DFT results

rhombohedral Au2Mo2CO2 (R-3m); r2SCAN; cell volume V (hexagonal axes): 543.1 Å³; number of formula units Z: 6
CdSnO3 (Pnma); LDA; cell volume V (Z = 4): 236.7 Å³